PBEsol, quasi-harmonic to first order, at constant pressure, with the electrons' part, if any predicts that La3PbC [Pm-3m, cubic] has a heat capacity at constant pressure at 300 K by PBEsol of 122.0 J/(mol K).